* Sr$_2$Si$_2$Se$_5$ in P2$_1$/c, Sb$_\text{Se}$ center, 4e (0.09, 0.08, 0.94): r2SCAN+rVV10 with HSE06 band edges 300 K emission peak width (FWHM) for capture of a CBM electron by the 0 charge state 0.36 eV